Simulation summary

Formula & Symmetry & System & Functional & Remark & Result \\
\hline
BaY2GeN4 & Cmcm & - & r²SCAN & - & second-order elastic constant C$_{11}$ 255 GPa; second-order elastic constant C$_{12}$ 65.7 GPa; second-order elastic constant C$_{13}$ 63.6 GPa; second-order elastic constant C$_{22}$ 271 GPa; second-order elastic constant C$_{23}$ 72.3 GPa; second-order elastic constant C$_{33}$ 280 GPa \\
TiNbSi & P$\bar{6}$2m & - & r²SCAN & - & volume-normalised absorption cross-section of a small spherical particle in water over 400–700 nm 14 μm²/μm³; volume-normalised absorption cross-section of a small spherical particle in water over 700–1350 nm 3.3 μm²/μm³ \\
KBa3NbO6 & R-3c & - & r²SCAN & - & ab-plane effective electron mass 1.8 mₑ; m$_{e}$*[001] 1.1 mₑ \\
SrPd$_{5}$Sn$_{2}$ & Immm & - & r²SCAN & - & average volume per atom 20.0 Å³ per atom \\
LaMgAu2Zn & I-4m2 & - & r²SCAN & - & DOS(E$_{F}$) 0.58 per eV per atom \\
bilayer with MoTeSe on top of W$_{0.5}$Mo$_{0.5}$S$_{2}$ & - & - & r²SCAN+rVV10 with HSE06 band edges & this method failed a lab check: barrier for holes & valence-band edge of W0.5Mo0.5S2 above that of MoTeSe -0.300 eV \\
Rb$_{2}$TiTeO$_{6}$ & R3 & temperature: 300 K & r²SCAN & - & phonon thermal conductivity along the a axis 3.8 W/(m K); phonon thermal conductivity along b 3.8 W/(m K); lattice thermal conductivity κ$_{l}$ in the c direction 1.7 W/(m K) \\
TiSn$_{2}$O$_{4}$ & P4$_{2}$/mbc & - & r²SCAN with spin–orbit coupling & The undoped crystal's own electrons and holes change the coefficient by 10 μV/K or more up to 10¹⁸ per cm³ at 900 K, and the second set's often at heavier doping and lower temperature too. Those values hang on the gap, and on giving electrons and holes the same relaxation time. r2SCAN usually makes a gap too narrow & intrinsic thermopower at 600 K 321 μV K⁻¹; intrinsic thermopower at 900 K 214 μV K⁻¹ \\
Be$_{2}$SnSiAs$_{4}$ & I$\bar{4}$ & - & HSE & - & average volume per atom 20.4 Å³ per atom \\
BaRh3Ge6 & Cmcm & - & r²SCAN & - & mean atoms-in-molecules (AIM) charge on Ba 1.25 e; mean atoms-in-molecules (AIM) charge on Rh -0.63 e; mean atoms-in-molecules (AIM) charge on Ge 0.10 e \\
Mg$_{2}$Zn$_{17}$ & R$\bar{3}$m & - & r²SCAN & - & lightness (L*) 91; CIE a* 0.00; b* value -1; CIE 1976 a,b chroma 1 \\
Mg$_{3}$Mn$_{2}$Si$_{4}$O$_{14}$ & C2/c & - & r²SCAN+U & - & net magnetic moment μ 0.35 μ_B/atom \\